DFT results

tetragonal ordered BaHf0.5Ti0.5O3 in P4mm, No. 99, Fe_Hf center by r2SCAN with HSE06 band edges -> E(2+/1+) - E_VBM 0.64 eV, E_CBM - E(2+/1+) 3.42 eV, E_CBM - E(1+/0) 2.89 eV
tetragonal MoNb5Sb2 in P-4m2, No. 115 by r²SCAN -> interband imaginary permittivity ε″ at 3 eV 24, interband imaginary permittivity ε″ at 5 eV 10
tetragonal AgCu3O4 in P42/m, No. 84 by r2SCAN+U -> formation energy relative to the convex hull 43 meV/atom, D_calc 6.90 g/cm3
triclinic AlCl8CsPb2 in P-1, No. 2 by r2SCAN+rVV10 -> formation energy relative to the convex hull 60 meV/atom, cohesive energy 3.51 eV/atom, D_calc 4.15 g/cm3, formation energy E_f calculated with spin–orbit coupling (SOC) -1.692 eV/atom
orthorhombic AlInMnS4 in Imma, No. 74 by r²SCAN -> formation energy relative to the convex hull 51 meV/atom, cohesive energy 4.02 eV/atom, D_calc 3.79 g/cm3
rhombohedral Au2Ge2LaMg2 in R-3m, No. 166 by r²SCAN -> bulk modulus B_0 84 GPa
monoclinic Bi10Mo3O24 in C2, No. 5, V_Mo center, Wyckoff 4c, x = 0.13, y = 0.96, z = 0.93 by r2SCAN with HSE06 band edges (remark: further charges may be stable; From another starting structure this defect rearranged the whole cell, so a lower form exists, its energies are upper limits, and its levels may be wrong) -> N_unpaired (q = +1) 1, N_unpaired (q = -1) 1, N_unpaired (q = -2) 2, N_unpaired (q = -3) 1, N_unpaired (q = -6) 0.00
tetragonal Si4W3 in I4/mmm, No. 139 by r²SCAN -> density of states within about 0.2 eV of the Fermi energy 0.171 states/eV per atom
orthorhombic FrO6TeV in Imma, No. 74 by r²SCAN -> electron DOS effective mass 3.1 mₑ, CB effective density of states at 300 K 1.4e+20 cm⁻³, energy separation between the two lowest conduction bands 0.03 eV, effective mass of a hole (m*_h) 2.4 mₑ, density of states effective mass of holes 6.0 mₑ, N_v at 300 K 3.7e+20 cm⁻³
tetragonal GeRu5V4 in P4/mmm, No. 123 by r2SCAN with spin–orbit coupling -> magneto-crystalline anisotropy energy density K_MCA 0.11 MJ/m³, magnetic anisotropy energy (MAE) 0.023 meV per magnetic atom, magnetic anisotropy field H_K 0.96 T, κ (magnetic hardness) 1.30, theoretical maximum energy product 16 kJ/m³, total spin magnetisation (μ₀M_spin) 0.28 T
monoclinic Al7Ca3Pt4 in C2/m, No. 12 by r²SCAN -> interband imaginary permittivity ε″ at 3 eV 7.4, interband imaginary permittivity ε″ at 5 eV 5.9
orthorhombic Ga2In5P7 in Imm2, No. 44 by PET-OMat-S (machine-learned potential) -> mean atomic volume 25 A^3/atom
β-FeNaO2 by r2SCAN+U -> phonon free energy F_ph(50 K) 61 meV/atom, phonon free energy F_ph(100 K) 59 meV/atom, phonon free energy F_ph(200 K) 49 meV/atom, phonon free energy F_ph(298 K) 31 meV/atom, phonon free energy F_ph(600 K) -62 meV/atom, phonon free energy F_ph(1000 K) -241 meV/atom
AlInSe2 in Pmmn, 2 + 2 superlattice by MACE-MPA-0 (machine-learned potential) -> mean atomic volume 25 A^3/atom
AcHIBr in R3m by r2SCAN+rVV10 -> bulk modulus B_0 22 GPa
V3W2B4C3 in P-6m2, (10-11) surface by r²SCAN -> surface energy per unit area 3.0 J/m²
La2NiZn3Ga4 in P-4m2 by r²SCAN -> La 5d PDOS per atom integrated over occupied states 2.3, DOS-weighted average of E − E_F over occupied La 5d states -2.25 eV, La 4f PDOS per atom integrated over occupied states 0.2, DOS-weighted average of E − E_F over occupied La 4f states -1.58 eV, Ni 3d PDOS per atom integrated over occupied states 8.9, DOS-weighted average of E − E_F over occupied Ni 3d states -1.54 eV
monoclinic BiInNa2S4 in P2/m, No. 10 by r2SCAN shifted to the HSE06 gap -> n(0) 2.62, ion-clamped dielectric constant 6.86, index of refraction n for 589 nm light 2.85, long-wavelength refractive-index anisotropy 0.202, refractive-index anisotropy at 589 nm 0.286, direct absorption onset at α = 1 μm⁻¹ 2.74 eV
tetragonal LaO4V in I41/a, No. 88 by r²SCAN -> La root mean square displacement (1D RMSD) at 0 K 0.034 angstrom, V root mean square displacement (1D RMSD) at 0 K 0.038 angstrom, O root mean square displacement (1D RMSD) at 0 K 0.061 angstrom
LiNb6Cl19 in Pmma, O on Cl's site, site 4j at 0.05 0.5 0.34 by r2SCAN+rVV10 with HSE06 band edges -> ZPL for capture of a valence-band hole (initial charge state -1) 1.12 eV, E_rel (h⁺ capture at q = -1) 0.30 eV, average phonon energy for hole capture in charge state -1 39 meV, lower-bound Huang-Rhys factor for capture of a hole by the defect with charge -1 7.7, classical activation barrier to radiationless hole capture at a centre of charge -1 0.56 eV, PL peak position for radiative hole capture by the -1 charge state 0.82 eV
orthorhombic AlNb6W5 in Immm, No. 71 by r²SCAN -> interband imaginary permittivity ε″ at 0.5 eV 81, interband imaginary permittivity ε″ at 0.75 eV 69, interband imaginary permittivity ε″ at 1 eV 51, interband imaginary permittivity ε″ at 1.25 eV 45, interband imaginary permittivity ε″ at 1.5 eV 40, interband imaginary permittivity ε″ at 2 eV 28
CaSn2F6 in P-1 by r2SCAN and r2SCAN+rVV10 -> total (electronic + ionic) dielectric constant 12
rhombohedral AlCuSc4Zn2 in R-3m, No. 166 by r²SCAN -> mean Bader effective charge Q_B of Sc 1.43 e, mean Bader effective charge Q_B of Cu -1.71 e, mean Bader effective charge Q_B of Zn -1.36 e, mean Bader effective charge Q_B of Al -1.29 e
cubic ordered In1.5Ga0.5O3 in Ia-3, No. 206, Mg_Ga center, at the chemical potential limit most favorable to the defect by r2SCAN with HSE06 band edges (remark: further charges may be stable) -> formation energy (charge +1, Fermi level at VBM) 1.98 eV, formation energy (charge 0, Fermi level at VBM) 1.88 eV, formation energy (charge -1, Fermi level at VBM) 2.68 eV